Crystal & Symmetry & Method & Result \\
\hline
Cd1 Mg6 Pd8 Zn1 & Cmmm, No. 65 & PBEsol & unit cell volume (32 atoms) 492.4 Å³; volume per atom 15.39 Å³ \\
CrB-type NiB & - & optB88-vdW & unit cell volume (Z = 4) 65.12 Å³ \\
C$_7$H$_4$F$_2$Se & P2$_1$/m, No. 11 & HSE06+D3(BJ) & unit cell volume (Z = 2) 382.5 Å³ \\
As2 Hg5 I4 & Cc, No. 9 & r2SCAN+rVV10 & unit cell volume (44 atoms) 1526 Å³ \\